Calculated properties

Y3O2F5 (Pnma, no. 62), at 600 K / r2SCAN meta-GGA / size of cubic forces relative to harmonic forces in per cent for classical thermal motion 20 / 100 × τ_4ph⁻¹/τ_total⁻¹ for heat-carrying modes 21 / coherence contribution to lattice thermal conductivity in percent 43
melilite-type Sr2ZnGe2OS6, at 600 K / r2SCAN meta-GGA / size of cubic forces relative to harmonic forces in per cent for classical thermal motion 25 / 100 × τ_4ph⁻¹/τ_total⁻¹ for heat-carrying modes 16 / coherence contribution to lattice thermal conductivity in percent 25
MnMo2O8 (manganese molybdenum oxide) (P-1, no. 2), at 600 K / r2SCAN+U+rVV10 / size of cubic forces relative to harmonic forces in per cent for classical thermal motion 20 / 100 × τ_4ph⁻¹/τ_total⁻¹ for heat-carrying modes 15 / coherence contribution to lattice thermal conductivity in percent 9
CsAs4O6I (P6/mmm, no. 191), at 300 K / r2SCAN+rVV10 / size of cubic forces relative to harmonic forces in per cent for classical thermal motion 15 / 100 × τ_4ph⁻¹/τ_total⁻¹ for heat-carrying modes 12 / coherence contribution to lattice thermal conductivity in percent 3
ThTe2I2 (C2/m, no. 12), at 300 K / r2SCAN+rVV10 / size of cubic forces relative to harmonic forces in per cent for classical thermal motion 21 / 100 × τ_4ph⁻¹/τ_total⁻¹ for heat-carrying modes 13 / coherence contribution to lattice thermal conductivity in percent 7
scandium aluminate (P2_1/m, no. 11), at 600 K / r2SCAN meta-GGA / size of cubic forces relative to harmonic forces in per cent for classical thermal motion 18 / 100 × τ_4ph⁻¹/τ_total⁻¹ for heat-carrying modes 6 / coherence contribution to lattice thermal conductivity in percent 6
GaAl2Te3 (gallium aluminum telluride) (C2/m, no. 12), at 300 K / r2SCAN+rVV10 / size of cubic forces relative to harmonic forces in per cent for classical thermal motion 18 / 100 × τ_4ph⁻¹/τ_total⁻¹ for heat-carrying modes 9 / coherence contribution to lattice thermal conductivity in percent 1
SC16 gallium(III) arsenide, at 600 K / r2SCAN meta-GGA / size of cubic forces relative to harmonic forces in per cent for classical thermal motion 23 / 100 × τ_4ph⁻¹/τ_total⁻¹ for heat-carrying modes 11 / coherence contribution to lattice thermal conductivity in percent 4
LaYO2Te (I4mm, no. 107), at 600 K / r2SCAN meta-GGA / size of cubic forces relative to harmonic forces in per cent for classical thermal motion 21 / 100 × τ_4ph⁻¹/τ_total⁻¹ for heat-carrying modes 18 / coherence contribution to lattice thermal conductivity in percent 7
CuAlTeSe (I2_12_12_1, no. 24), at 300 K / r2SCAN meta-GGA / size of cubic forces relative to harmonic forces in per cent for classical thermal motion 20 / 100 × τ_4ph⁻¹/τ_total⁻¹ for heat-carrying modes 15 / coherence contribution to lattice thermal conductivity in percent 2
Sr2MnAs2 (strontium manganese arsenide) (Ibam, no. 72), at 600 K / r2SCAN+rVV10 / size of cubic forces relative to harmonic forces in per cent for classical thermal motion 26 / 100 × τ_4ph⁻¹/τ_total⁻¹ for heat-carrying modes 13 / coherence contribution to lattice thermal conductivity in percent 14
Mo2Ga2C (molybdenum gallium carbide) (P6_3/mmc, no. 194), at 600 K / r2SCAN meta-GGA / size of cubic forces relative to harmonic forces in per cent for classical thermal motion 22 / 100 × τ_4ph⁻¹/τ_total⁻¹ for heat-carrying modes 16 / coherence contribution to lattice thermal conductivity in percent 4
monoclinic copper oxyselenite, at 300 K / r2SCAN meta-GGA / size of cubic forces relative to harmonic forces in per cent for classical thermal motion 17 / 100 × τ_4ph⁻¹/τ_total⁻¹ for heat-carrying modes 8 / coherence contribution to lattice thermal conductivity in percent 8
YBiO3 (yttrium bismuth oxide) (R-3, no. 148), at 300 K / r2SCAN meta-GGA / size of cubic forces relative to harmonic forces in per cent for classical thermal motion 16 / 100 × τ_4ph⁻¹/τ_total⁻¹ for heat-carrying modes 10 / coherence contribution to lattice thermal conductivity in percent 15
HgZnSe2 (Pmn21), at 300 K / r2SCAN+rVV10 / size of cubic forces relative to harmonic forces in per cent for classical thermal motion 24 / 100 × τ_4ph⁻¹/τ_total⁻¹ for heat-carrying modes 38 / coherence contribution to lattice thermal conductivity in percent 13
Tb2O2S (P-3m1), at 600 K / r2SCAN meta-GGA / size of cubic forces relative to harmonic forces in per cent for classical thermal motion 20 / 100 × τ_4ph⁻¹/τ_total⁻¹ for heat-carrying modes 8 / coherence contribution to lattice thermal conductivity in percent 2
CuMnVS4 (copper manganese vanadium sulfide) (Imma, no. 74), at 600 K / r2SCAN meta-GGA / size of cubic forces relative to harmonic forces in per cent for classical thermal motion 28 / 100 × τ_4ph⁻¹/τ_total⁻¹ for heat-carrying modes 12 / coherence contribution to lattice thermal conductivity in percent 11
ordered MgTe0.5Se0.5 (R3m, no. 160), at 300 K / r2SCAN+rVV10 / size of cubic forces relative to harmonic forces in per cent for classical thermal motion 22 / 100 × τ_4ph⁻¹/τ_total⁻¹ for heat-carrying modes 16 / coherence contribution to lattice thermal conductivity in percent 1
Li4FeSbO6 (C2, no. 5), at 300 K / r2SCAN+U / size of cubic forces relative to harmonic forces in per cent for classical thermal motion 16 / 100 × τ_4ph⁻¹/τ_total⁻¹ for heat-carrying modes 25 / coherence contribution to lattice thermal conductivity in percent 22
SrMn3(P2O7)2 (P2_1/c, no. 14), at 300 K / r2SCAN+U / size of cubic forces relative to harmonic forces in per cent for classical thermal motion 13 / 100 × τ_4ph⁻¹/τ_total⁻¹ for heat-carrying modes 7 / coherence contribution to lattice thermal conductivity in percent 19
Cs3AuGe4 (cesium gold germanide) (Pmmn, no. 59), at 300 K / r2SCAN meta-GGA / size of cubic forces relative to harmonic forces in per cent for classical thermal motion 23 / 100 × τ_4ph⁻¹/τ_total⁻¹ for heat-carrying modes 17 / coherence contribution to lattice thermal conductivity in percent 19
CsYbS2 (R-3m), at 300 K / r2SCAN+rVV10 / size of cubic forces relative to harmonic forces in per cent for classical thermal motion 22 / 100 × τ_4ph⁻¹/τ_total⁻¹ for heat-carrying modes 25 / coherence contribution to lattice thermal conductivity in percent 1
MnTaO4 (C2/m), at 600 K / r2SCAN+U / size of cubic forces relative to harmonic forces in per cent for classical thermal motion 20 / 100 × τ_4ph⁻¹/τ_total⁻¹ for heat-carrying modes 11 / coherence contribution to lattice thermal conductivity in percent 17
alpha-osmium tetraphosphide, at 600 K / r2SCAN meta-GGA / size of cubic forces relative to harmonic forces in per cent for classical thermal motion 16 / 100 × τ_4ph⁻¹/τ_total⁻¹ for heat-carrying modes 4 / coherence contribution to lattice thermal conductivity in percent 2